DFT (r2SCAN) gives B₃TaZr in Cmcm a unit cell volume (Z = 4) of 212.8 Å³.
DFT (r2SCAN) predicts that PS₂SnY₄ in P2/m has a unit cell volume of 191.7 Å³ and a number of atoms in the cell of 8.
PET-MAD-S 1.6 (machine-learned potential) gives CuO₂Pd in R3̄m a unit cell volume (hexagonal axes, 12 atoms) of 131.8 Å³.
DFT (r2SCAN) predicts that FeLa₂NiSi₂ in Pccm has a unit cell volume (Z = 2) of 243.2 Å³.
WC gives InMgBiH6 in P3m1 a unit cell volume of 122.3 Å³ and a number of formula units Z of 1.
DFT (r2SCAN) predicts that H₃NaSi in Cm has a unit cell volume of 291.0 Å³ and a number of formula units Z of 4.
DFT (r2SCAN) gives PtHfTe in P4/nmm a unit cell volume of 128.3 Å³ and a number of atoms in the cell of 6.
hybrid DFT (HSE06) predicts that AsTe in Fm3̄m has a unit cell volume of 201.2 Å³ and a number of formula units Z of 4.
hybrid DFT (HSE06) predicts that Ga₄Mn₂Sc in I4/mmm (remark: doubtful) has a unit cell volume (14 atoms) of 235.0 Å³ and a volume per atom of 16.79 Å³.
hybrid DFT (HSE06) predicts that AsAu₃BaGe₄Sr in Pmm2 has a unit cell volume of 223.9 Å³ and a number of atoms in the cell of 10.
DFT (r2SCAN) gives Fe4GaSb in P-62m a unit cell volume (Z = 3) of 295.6 Å³.
hybrid DFT (HSE06) predicts that InN₄ScZr₂ in Cmmm has a unit cell volume of 190.5 Å³, a number of formula units Z of 2 and a volume per atom of 11.90 Å³.
PET-OMat-S+D3(BJ) (machine-learned potential) predicts that GaInSe₂ in P6̄m2 has a unit cell volume of 215.6 Å³ and a number of atoms in the cell of 8.
BLYP predicts that MgZn5S6 in R3 has a unit cell volume (hexagonal axes) of 795.8 Å³, a number of formula units Z of 3 and a volume per atom of 22.11 Å³.
PBE+D3(BJ) gives SnPtS2Se2 in C2/m a unit cell volume of 270.0 Å³ and a number of formula units Z of 2.
WC predicts that AuF₄Pt in C2/m has a unit cell volume (Z = 2) of 185.2 Å³ and a volume per atom of 15.43 Å³.
SevenNet-l3i5 (machine-learned potential) predicts that O₆Sn₂Zr in P3̄1m has a unit cell volume (Z = 1) of 114.1 Å³.
DFT-PBEsol predicts that Ca₄MgO₆Sr in C2/m has a unit cell volume of 323.9 Å³ and a number of formula units Z of 2.
DFT (r2SCAN) predicts that SrCa2Ti2O7 in Cmc21 has a unit cell volume of 586.6 Å³ and a number of atoms in the cell of 48.
DFT (r2SCAN) gives I₂Li₄O in I4/mmm a unit cell volume (14 atoms) of 262.9 Å³.
DFT (r2SCAN) gives CoTi₂W in P4/mmm a unit cell volume of 58.56 Å³ and a number of atoms in the cell of 4.
r2SCAN-L predicts that Br₄Cs₅H in C2/m has a unit cell volume (Z = 2) of 897.2 Å³.
DFT-PBE predicts that In2SbP in P-4m2 has a unit cell volume of 123.7 Å³ and a number of formula units Z of 1.
PBE+D3(BJ) gives S₃Sb₄Se₃ in Pmc2₁ a unit cell volume of 493.0 Å³ and a number of formula units Z of 2.